crystal & symmetry & method & result \\
\hline
LiTaRuPb & F-43m, no. 216 & r²SCAN & formation energy -0.11 eV per atom \\
Zn3Ga3Al & R-3, no. 148 & r²SCAN & electrons per atom (filled shells, Zn 3d) 10; band centre from the Fermi level (filled shells, Zn 3d) -7.93 eV; electrons per atom (filled shells, Ga 4s) 1.3; band centre from the Fermi level (filled shells, Ga 4s) -5.87 eV; electrons per atom (filled shells, Ga 4p) 2.3; band centre from the Fermi level (filled shells, Ga 4p) -4.52 eV \\
SnGeTe2 & Pmc21 & r²SCAN & volume 31.7 Å³ per atom \\
orthorhombic CoTe2 & - & r2SCAN+rVV10 & net magnetic moment 0.33 μB per atom \\